| Compound | Space group | Method | Remark | Result |
|---|---|---|---|---|
| trigonal lithium cadmium oxide LiCdO | P-3m1 | DFT-HSE06 | - | net magnetic moment 0.00 μB per formula unit |
| cubic intermetallic YZr3Co8In4 | Pm-3m | DFT-r2SCAN | - | magnetic moment per formula unit 0.00 μB |
| orthorhombic Hf2N2Te | Immm | DFT-r2SCAN | - | total spin moment 0.00 μB per formula unit |
| tetragonal intermetallic CoAgCu6 | P4/mmm | optB88-vdW | another spin order may be lower | magnetic moment 1.02 μB per formula unit |
| ScInTe3 | Cmc21 | HSE06+D3 | - | net magnetic moment per formula unit 0.00 μB |
| Au4CoGa | Cmmm | HSE12 | another spin order may be lower | total magnetic moment 2.03 μB per formula unit |
| monoclinic potassium sodium aluminum fluoride KNa2Al3F12 | C2 | DFT-r2SCAN | - | magnetic moment 0.00 μB/formula unit |
| hexagonal yttrium carbide YC | P-6m2 | r2SCAN+rVV10 | - | total spin moment per formula unit 0.1 μB |
| hexagonal intermetallic LaCuZn | P-6m2 | DFT-r2SCAN | - | net magnetic moment 0.00 μB/formula unit |
| orthorhombic dysprosium vanadium oxide DyVO3 | Pnma | DFT-r2SCAN | 4f moments left out; the magnetic order is undecided | magnetic moment per formula unit 2.0 μB |
| Pt5PbGe | P4/nmm | DFT-r2SCAN | - | net moment 0.00 μB/formula unit |
| CoMnS2 | I-42d | r2SCAN+rVV10 | - | net moment 2.0 μB per formula unit |
| trigonal strontium chromium fluoride SrCrF6 | P312 | rSCAN | another spin order may be lower | total spin moment 2.0 μB/formula unit |
| trigonal TiW3CN3 | P3m1 | DFT-PBE | doubtful; another spin order may be lower | magnetic moment per formula unit 0.54 μB |
| cubic intermetallic Cu2FeAl | Fm-3m | DFT-PBEsol | not the ground state | magnetic moment 2.64 μB/formula unit |
| monoclinic YOF | P2/c | DFT-r2SCAN | - | magnetic moment 0.00 μB/formula unit |
| Ca2MoO4 | Pbca | DFT-HSE06 | - | total magnetic moment 0.00 μB/formula unit |
| hexagonal nickel tin antimonide Ni2SnSb | P-6m2 | r2SCAN+rVV10 | - | magnetic moment 0.00 μB per formula unit |
| K2PtI6 | Fm-3m | r2SCAN+rVV10 | - | net magnetic moment 0.00 μB per formula unit |
| spinel Fe2GeO4 | - | DFT-r2SCAN | other calculations of this phase find no net moment | total magnetic moment per formula unit 8.00 μB |
| tetragonal intermetallic CrPt6In | P4/mmm | OFR2 | - | magnetic moment per formula unit 2.51 μB |
| orthorhombic BaMn2NP | Cmcm | mBEEF | not the ground state; doubtful: the result may owe much to the strain of another method's geometry | net magnetic moment 5.37 μB per formula unit |
| monoclinic (SCl2)(I2) | C2/c | rev-vdW-DF2 | - | net magnetic moment 0.00 μB/formula unit |
| TeO2 | P42/mnm | r2SCAN+rVV10 | - | magnetic moment 0.00 μB per formula unit |
| hexagonal intermetallic CaPd3 | P63/mmc | DFT-r2SCAN | - | magnetic moment 0.00 μB per formula unit |
| orthorhombic strontium copper arsenide Sr3Cu4As4 | Immm | DFT-r2SCAN | - | net moment 0.00 μB/formula unit |
| monoclinic Ca8Y7Bi8RhSe32 | C2/m | HSEsol | - | magnetic moment 0.00 μB per formula unit |
| rhombohedral scandium titanium nitride Sc5Ti3N8 | R-3m | r2SCAN+rVV10 | - | magnetic moment per formula unit 0.00 μB |
| triclinic intermetallic Fe2Co3Ni3 | P-1 | DFT-r2SCAN | another spin order may be lower | net moment per formula unit 13.19 μB |
| trigonal lead aluminum plutonium oxide PbAlPuO6 | P-31c | DFT-r2SCAN | - | magnetic moment 0.00 μB/formula unit |
| Mg3Rh3In | R-3m | DFT-r2SCAN | - | net magnetic moment 0.00 μB/formula unit |
| Ti2B2N | P63/mmc | DFT-r2SCAN | - | magnetic moment per formula unit 0.00 μB |